We ran r²SCAN on the ε1-Cu3Ge (010) surface (top layer a half layer of CuGe, then 2 Cu) and found that its surface energy per unit area is 1.26 J/m^2. We ran r2SCAN+U+rVV10 shifted to the HSE06 gap on trigonal Cl6CrFr2Li [#164] and found that its photon energy hν at the 1 per micron onset of direct absorption is 4.41 eV, its theoretical blueshift of the absorption onset from the bandgap is 0.15 eV, its photon energy hν at the 10 per micron onset of direct absorption is 4.69 eV, its absorption coefficient at 589 nm from direct transitions is 0.00 per μm and its η_max of an ideal 0.5 μm thick solar cell (direct transitions only) is 0.0 %. We ran r2SCAN with HSE06 band edges on Ni on Cu's site in LaBiCu2O2Se2 [P4mm] and found that its N_unpaired (q = +1) is 2 and its N_unpaired (q = 0) is 1. We ran r2SCAN with HSE06 band edges on a europium-for-scandium substitution in calcite-type scandium borate (at the defect's most favorable μ limit) and found that its defect formation energy ΔH_D,q (q = +1, E_F = E_V) is -0.42 eV and its defect formation energy ΔH_D,q (q = -1, E_F = E_V) is 4.93 eV.